Computed values

AgSn2 in Fm-3m, on the lattice of CuSn2; r2SCAN (remark: without LO-TO splitting); top zone-centre optical mode 155 cm⁻¹
monoclinic Mg₂Zn₃CdSe₂Te₄ in C2; r2SCAN (remark: without LO-TO splitting); top zone-centre optical mode 285 cm⁻¹
orthorhombic BaCa₂Zr₂O₇ (barium calcium zirconium oxide) in Imm2; r2SCAN (remark: without LO-TO splitting); top zone-centre optical mode 750 cm⁻¹
Mg3Sn in P63/mmc; r2SCAN (remark: without LO-TO splitting); top zone-centre optical mode 260 cm⁻¹
tetragonal Pd₅InP (palladium indium phosphide) in P4/mmm; r2SCAN (remark: without LO-TO splitting); top zone-centre optical mode 321 cm⁻¹
tetragonal Li₂MgGeTe₄ in I-4; LDA (remark: without LO-TO splitting); top zone-centre optical mode 375 cm⁻¹
orthorhombic PtP₂O₆ in Pmna; r2SCAN (remark: without LO-TO splitting); top zone-centre optical mode 1222 cm⁻¹
tetragonal Rh₂NiSb (rhodium nickel antimonide) in I4/mmm; PBEsol (remark: without LO-TO splitting); top zone-centre optical mode 229 cm⁻¹
tetragonal LaCdAsO in P4/nmm; SevenNet-0 (machine-learned potential) (remark: without LO-TO splitting); top zone-centre optical mode 422 cm⁻¹
hexagonal MnB₂ (manganese boride) in P6₃/mmc; SevenNet-l3i5 (machine-learned potential) (remark: without LO-TO splitting); top zone-centre optical mode 1003 cm⁻¹
tetragonal intermetallic WCu₄ in I4/mmm; PET-MAD-S 1.6 (machine-learned potential) (remark: without LO-TO splitting); top zone-centre optical mode 240 cm⁻¹
PdNi2 in P-3m1; PBEsol (remark: without LO-TO splitting); top zone-centre optical mode 274 cm⁻¹
monoclinic Sr₂Sb₂O₂Se₃ in C2/m; r2SCAN (remark: has imaginary modes; without LO-TO splitting); top zone-centre optical mode 622 cm⁻¹
rhombohedral LuInSe₂ (lutetium indium selenide) in R3m, (0001) plane strained biaxially by +1%; HSE06 (remark: without LO-TO splitting); top zone-centre optical mode 164 cm⁻¹
orthorhombic Hf₂NbNi₄Ge₄ (hafnium niobium nickel germanide) in Immm; PBEsol (remark: without LO-TO splitting); top zone-centre optical mode 306 cm⁻¹
FeCN2 in P63/mmc; r²SCAN+U (remark: without LO-TO splitting); top zone-centre optical mode 2222 cm⁻¹